First-principles data

Task: estimate the r2SCAN result for Mg2Pt2Ge (#15).
Answer: DOS at E_F 0.36 per eV per atom

Q: What does r2SCAN give for TiTaZn4 (F-43m)?
A: The DOS at E_F is 0.50 per eV per atom.

Task: estimate the r2SCAN result for Au6GaSn2 (C2/m).
Answer: DOS at E_F 0.29 per eV per atom

Q: What does r2SCAN give for Ca3Ir3Ge8 (#12)?
A: The DOS at E_F is 0.28 per eV per atom.

Q: What does r2SCAN give for La3NiAu (#12)?
A: The DOS at E_F is 0.75 per eV per atom.

Task: estimate the r2SCAN+rVV10 result for Ag2AuSiSe4 (I-42m).
Answer: DOS at E_F 0.83 per eV per atom

Task: estimate the r2SCAN result for Sc4AlGeN2 (#187).
Answer: DOS at E_F 0.43 per eV per atom

Q: What does r2SCAN give for Sr2TaNb4O9 (#123)?
A: The DOS at E_F is 0.14 per eV per atom.

Task: estimate the r2SCAN result for La2Pd6SbP (Pmmn).
Answer: DOS at E_F 0.38 per eV per atom

Task: estimate the r2SCAN result for La2Rh2Zn3 (#12).
Answer: DOS at E_F 0.47 per eV per atom

Q: What does r2SCAN give for AgZn4Al2 (#166)?
A: The DOS at E_F is 0.30 per eV per atom.

Q: What does r2SCAN give for RuSi (P21/c)?
A: The DOS at E_F is 0.47 per eV per atom.

Task: estimate the r2SCAN result for La5Au (Cm).
Answer: DOS at E_F 1.05 per eV per atom

Q: What does r2SCAN give for Y3Mg2 (#167)?
A: The DOS at E_F is 1.00 per eV per atom.

Q: What does r2SCAN give for VCo2Ni (#166)?
A: The DOS at E_F is 0.61 per eV per atom.

Q: What does r2SCAN give for Cu2Zn3Al (#70)?
A: The DOS at E_F is 0.29 per eV per atom.

Task: estimate the r2SCAN result for naldrettite (Pd2Sb).
Answer: DOS at E_F 0.24 per eV per atom

Q: What does r2SCAN give for MnRuGe (P-62m)?
A: The DOS at E_F is 0.32 per eV per atom.

Task: estimate the r2SCAN result for AgGa3Al4 (#44).
Answer: DOS at E_F 0.35 per eV per atom

Q: What does r2SCAN give for Ca3Cu7Ga2 (#166)?
A: The DOS at E_F is 0.42 per eV per atom.

Task: estimate the r2SCAN result for Rb2Al(IO3)6 (#148).
Answer: DOS at E_F 0.30 per eV per atom

Q: What does r2SCAN give for Ba2CaGa3Sn4 (#115)?
A: The DOS at E_F is 0.47 per eV per atom.

Task: estimate the r2SCAN result for SrPt2Ge (#62).
Answer: DOS at E_F 0.36 per eV per atom

Task: estimate the r2SCAN+rVV10 result for PtV2S6 (C2/m).
Answer: DOS at E_F 0.18 per eV per atom

Task: estimate the r2SCAN result for Cu2GaSeS2 (#9).
Answer: DOS at E_F 0.49 per eV per atom

Q: What does r2SCAN+rVV10 give for GdSb2 (#64)?
A: The DOS at E_F is 0.25 per eV per atom.

Q: What does r2SCAN give for CaLa2Co (R-3m)?
A: The DOS at E_F is 0.95 per eV per atom.

Task: estimate the r2SCAN+rVV10 result for NaGaPo2 (#140).
Answer: DOS at E_F 0.011 per eV per atom

Q: What does r2SCAN give for Ta3Nb4Co6 (R-3m)?
A: The DOS at E_F is 0.89 per eV per atom.

Q: What does r2SCAN give for Zr3CoAl3Si2 (P-62m)?
A: The DOS at E_F is 0.44 per eV per atom.

Task: estimate the r2SCAN result for Sc4SeS3 (#194).
Answer: DOS at E_F 0.42 per eV per atom

Task: estimate the r2SCAN result for Ca2Zn15Al2 (R-3m).
Answer: DOS at E_F 0.22 per eV per atom